1. Cu₂Ga₂Te₃Se [C2]: r2SCAN+rVV10 density 5.93 g/cm³, energy above competing phases 12 meV/atom, cohesive energy 3.44 eV/atom
2. Rb₂Sb₄O₁₁ [C2/m]: r2SCAN density 5.15 g/cm³, energy above competing phases -17 meV/atom, cohesive energy 4.21 eV/atom